{"compound": "LaRhC2", "space_group": "Amm2", "method": "r2SCAN", "magnetization M [μ_B/atom]": 0.00}